With PET-OMat-S (machine-learned potential), we obtain for HfNi4Ag intermetallic (F-43m) a cell volume V of 315.0 Å³ and a number of formula units Z of 4.

Calculations on the cesium rubidium palladium fluoride CsRbPdF4 (Pmmm) with r2SCAN yield a volume of the conventional unit cell of 158.7 Å³ and a number of atoms in the cell of 7.

Calculations on the vanadium molybdenum nitride VMoN2 (P-3m1) with LDA yield a volume of the conventional unit cell of 35.92 Å³, a number of atoms in the cell of 4 and a volume per atom of 8.980 Å³.

With PET-OMAD-S+D3(BJ) (machine-learned potential), we obtain for bismuth(III) fluoride (Pnma) a conventional cell volume of 209.4 Å³ and a number of formula units Z of 4.

With rVV10, we obtain for Si2Se3S (P2_1) a conventional cell volume of 311.7 Å³, a number of formula units Z of 2 and a volume per atom of 25.97 Å³.

With r2SCAN+rVV10, we obtain for RbLiS (P4/nmm) a unit-cell volume (6 atoms) of 138.4 Å³.

With r2SCAN, we obtain for Al2In2PSb3 (P3m1) a conventional cell volume of 238.6 Å³ and a number of formula units Z of 1.

With EAM (force field), we obtain for fct iron platinum a cell volume V (2 atoms) of 25.69 Å³.

Calculations on zinc-blende gallium monophosphide (F-43m) with revTPSS yield a unit cell volume (Z = 4) of 162.6 Å³.

Calculations on Hf6FeGa2 (P-62m) with PBEsol yield a conventional cell volume (Z = 1) of 166.5 Å³ and a volume per atom of 18.50 Å³.

With PBE, we obtain for YbReMnSb2 (P3m1) a cell volume V of 115.4 Å³ and a number of formula units Z of 1.

With PBEsol, we obtain for rhombohedral CsGeBr3 (R3m) a volume of the conventional unit cell (hexagonal axes) of 495.6 Å³ and a number of formula units Z of 3.

Calculations on the chromium vanadium oxide Cr3VO6 (R3) with PBE yield a volume of the conventional unit cell (hexagonal axes) of 293.1 Å³, a number of atoms in the cell of 30 and a volume per atom of 9.770 Å³.

Calculations on the calcium platinum palladium phosphide Ca2Pt2Pd2P3 (I-4m2) with r2SCAN yield a unit cell volume (Z = 2) of 321.4 Å³.

Calculations on YScZrO5 (P31m) with r2SCAN yield a cell volume V of 303.4 Å³, a number of formula units Z of 3 and a volume per atom of 12.64 Å³.

With PBE+D3(BJ), we obtain for AlBAs2 (P-4m2) a volume of the conventional unit cell (4 atoms) of 72.27 Å³.